Calculated properties

Task: estimate the GGA-PBEsol result for AlKTe2 [Cccm].
Answer: structural energy difference relative to the C2/c form 31.09 meV atom⁻¹

Q: What does HSE06 + SOC give for hole-type charge carriers in Bi2LuO4Cl [P4/mmm]?
A: The largest ratio of power factor to scattering time at 600 K is 32 ×10¹⁰ W/(m K² s) and the largest ratio of power factor to scattering time at 900 K is 50 ×10¹⁰ W/(m K² s).

Task: estimate the r²SCAN result for Hg2Ni2Gd3 [Cmmm].
Answer: magnetization M 0.00 μB/atom

Q: What does r²SCAN give for the SnHfO4 (111) surface [P2/c]?
A: The surface energy is 1.47 J m⁻².

Task: estimate the r²SCAN result for ZnNb5Sb2 [I4/mcm].
Answer: ε′(633 nm) -1.9 and ε″(633 nm) 24

Q: What does HSEsol give for Cs20IrAs3S16F8 [Amm2]?
A: The ρ is 3.67 g/cm3 and the signed distance to the hull of all other phases (positive above) is 83 meV atom⁻¹.

Task: estimate the r²SCAN result for Sr2Ti2As2OF2 [I4/mmm].
Answer: elastic shear modulus 48.7 GPa, Young's modulus E 122 GPa, Poisson ratio (ν) 0.25, ρ 4.93 g/cm3, bulk modulus 75.9 GPa and AU 0.40

Q: What does r²SCAN give for the (100) surface of Ba2InNbO6 [Fm-3m] (ending in O over 2 Ba, from the bulk band edges)?
A: The valence band maximum below the vacuum level is 4.21 eV.

Task: estimate the HSE result for MnBi2O4 [P42/mbc].
Answer: calculated minimum direct band gap 1.78 eV and calculated fundamental gap including spin–orbit effects 1.79 eV

Q: What does r²SCAN give for Hf2CoSi2 [C2/m]?
A: The D(E) averaged from about 0.2 eV below to about 0.2 eV above EF is 0.604 states/eV per atom.

Q: What does BLYP give for In2AgAu [P3m1] (at 4 GPa)?
A: The D(E) averaged from about 0.2 eV below to about 0.2 eV above EF is 0.340 states/eV per atom.

Q: What does r2SCAN+rVV10 give for Pt2Ba4Cl [R-3m]?
A: The average Bader volume of Ba is 36.6 Å3, the average Bader volume of Pt is 41.6 Å3 and the average Bader volume of Cl is 35.8 Å3.

Q: What does r²SCAN give for Hf3FeMn2Sb6 [P-31m]?
A: The V/N is 23.0 Å³ per atom.

Task: estimate the r2SCAN+rVV10 result for NiPt2Mg [Cmmm].
Answer: magnetization M 0.27 μB/atom

Task: estimate the r²SCAN result for AlLiSe2 [Pna21].
Answer: Li-projected mean phonon frequency 312 cm-1, Al-projected mean phonon frequency 315 cm-1 and Se-projected mean phonon frequency 139 cm-1

Task: estimate the HSE result for Ni2SiO4 [Fd-3m] (at 10 GPa).
Answer: effective mass of electrons 1.22 m₀